DFT results

r²SCAN+rVV10 gives P2/c GdTaO₄(11-1) grown on I4/mmm Ca₄Bi₂O(001) a work of separation (WoS) of 0.685 J/m2, a shortest interatomic distance across the interface of 2.31 Å and an interfacial dipole energy of -0.278 eV.